Calculated properties

r2SCAN+rVV10 with HSE06 band edges predicts that trigonal La2O2Se(01-11) with a rock-salt LiF(100) overlayer has a valence offset (film less substrate) of -4.69 eV and a conduction offset (film less substrate) of 3.89 eV.

r2SCAN gives pyrochlore-type indium disilicate (at 300 kelvin) a lattice thermal conductivity of 4.1 W/(m K), an isotopically pure lattice thermal conductivity of 4.1 W/(m K), a lattice thermal conductivity in 100 nm grains of 3.4 W/(m K), a lattice thermal diffusivity of 1.4 mm²/s, an isochoric heat capacity of 2.93 MJ/(m³ K) and a heat capacity weighted anharmonic linewidth percent of frequency of 3.5.

r2SCAN+SOC gives La2Co2In (Immm) an orbital moments (spins along c, Co) of 0.083 μB.

r2SCAN gives a-Zr30.9Hf3.4O59.8N5.9 (remark: a learned potential made the glass) a static dielectric constant of 23.163.

AMSET without the carriers' screening of phonons (r2SCAN's bands fitted to HSE06's, with spin-orbit coupling) predicts that stannite-type Cu2ZnSiTe4 has a mobility of electrons at 300 K by AMSET of 568 cm²/(V s), a peak power factor with electrons at 300 K by AMSET of 15.5 μW/(cm K²), a Seebeck coefficient with 10¹⁹ electrons per cm³ at 300 K by AMSET of -195 μV/K, a peak figure of merit with electrons at 300 K for an assumed lattice of 0.36, a mobility of electrons at 300 K by AMSET along the second-best axis of 592 cm²/(V s) and a rate at which polar phonons scatter electrons in the pure crystal at 300 K of 10.5 per ps.

HSE06+SOC gives hole transport in MgGa2SnN4 (I-42m) a Seebeck coefficient at 600 K (doping 1e+18 per cm³) of 736 μV/K, a Seebeck coefficient at 600 K (doping 1e+19 per cm³) of 538 μV/K, a Seebeck coefficient at 600 K (doping 1e+20 per cm³) of 342 μV/K and a Seebeck coefficient at 600 K (doping 1e+21 per cm³) of 161 μV/K.

r2SCAN+rVV10 predicts that ordered Mg0.5Zn0.5Se (Cm) has a shear modulus of 21.9 GPa, a Young's modulus of 58.4 GPa, a Poisson ratio of 0.33, a density of 4.25 g/cm³, a hydrostatic bulk modulus of 58.5 GPa and a universal anisotropy index of 0.99.

r2SCAN gives NiTi4S8 (R-3m) a magnetisation of 0.016 T and a spin polarisation at Fermi level of -49 %.

r2SCAN gives Pd2RhSe2 (Ibam) a states at the Fermi level per eV per atom of its element (Pd 4d) of 0.35, a states at the Fermi level per eV per atom of its element (Rh 4d) of 0.50 and a states at the Fermi level per eV per atom of its element (Se 4p) of 0.31.

r2SCAN predicts that L12 ZrPt3 (Pm-3m) (remark: metallic, and in good metals electrons carry most of the heat) has an electronic thermal conductivity by Wiedemann Franz at 300 K of 66 W/(m K), a bulk over shear modulus of 2.18, a longitudinal sound speed of 4.75 km/s, a transverse sound speed of 2.53 km/s, a mean sound speed of 2.83 km/s, a Debye temperature of 332 K and a minimum lattice thermal conductivity of 0.85 W/(m K).

r2SCAN predicts that Ca2ZnSn (Fm-3m) has a shear modulus of 30.7 GPa, a Young's modulus of 72.7 GPa, a Poisson ratio of 0.19, a density of 4.13 g/cm³, a hydrostatic bulk modulus of 38.5 GPa and a universal anisotropy index of 0.15.

r2SCAN predicts that a (010)-oriented surface of MnCo3Ga2 (Cmmm) (5.9 Å slab) (remark: doubtful) has a surface energy of 1.40 J/m2.

r2SCAN+U+rVV10 gives Tl3In3VBr8 (R-3m) an electron density of states mass of 0.29 m_e, an effective density of conduction states at 300 K of 3.9e+18 per cm³, a distance to the next conduction band of its spin of 0.37 eV, a hole mass of 1.2 m_e, a hole density of states mass of 1.6 m_e and an effective density of valence states at 300 K of 5.3e+19 per cm³.

r2SCAN gives gallium monoxide (GaO) (P4_12_12) (at 300 kelvin) a lattice thermal conductivity within one 100 nm grain (a) of 4.2 W/(m K), a lattice thermal conductivity within one 100 nm grain (b) of 4.2 W/(m K) and a lattice thermal conductivity within one 100 nm grain (c) of 6.2 W/(m K).

r2SCAN gives RbGdF4 (P4/mmm) a mean Bader charge (Rb) of 0.91 e, a mean Bader charge (Gd) of 2.37 e and a mean Bader charge (F) of -0.82 e.

r2SCAN gives PdHf7Zr8O32 (P1) a shear modulus of 102 GPa and a Young's modulus of 261 GPa.

r2SCAN gives Ca5Ga6O14 (Cmc2_1) an energy above hull of 2 meV/atom, a cohesive energy of 5.28 eV/atom and a density of 4.13 g/cm³.

vdW-DF-C09 predicts that CuSiSO2 (Pmc2_1) (under 4 GPa) (remark: doubtful: the run may have ended in a false, metastable or unconverged electronic or spin state) has a magnetic moment of 0.00 μB/atom.

r2SCAN gives Th5AsS4 (Immm) a band centre from the Fermi level (filled shells, As 4p) of -3.41 eV, an electrons per atom (filled shells, S 3p) of 4.3 and a band centre from the Fermi level (filled shells, S 3p) of -5.35 eV.

r2SCAN gives La8Co2Rh3 (C2/m) a plasma frequency of 2.40 eV, a rms Fermi velocity of 3.57 ×10⁵ m/s, a resistivity times mean free path of 32.3 ×10⁻¹⁶ Ω m², a lowest plasma frequency of 2.01 eV, a highest plasma frequency of 2.65 eV and a resistivity times mean free path along best axis of 26.2 ×10⁻¹⁶ Ω m².

r2SCAN+rVV10 predicts that Zn3BeTe4 (P-43m) has an isochoric specific heat at 298 K of 0.260 J/(g K).

r2SCAN+rVV10 gives W2MoTe6 (P-6m2) an energy above hull of 32 meV/atom, a cohesive energy of 4.35 eV/atom, a density of 8.54 g/cm³ and a formation energy with spin-orbit coupling of -0.123 eV/atom.

r2SCAN+rVV10 predicts that C18H15Cl2N3O2 (P-1) has an electron density of states mass of 7.7 m_e, an effective density of conduction states at 300 K of 5.4e+20 per cm³, a distance to the next conduction band of 0.00 eV, a hole mass of 18 m_e, a hole density of states mass of 11 m_e and an effective density of valence states at 300 K of 9.1e+20 per cm³.

r2SCAN gives a (20-21)-oriented surface of Cu6ZnGe (P-6m2) a surface energy of 1.34 J/m2.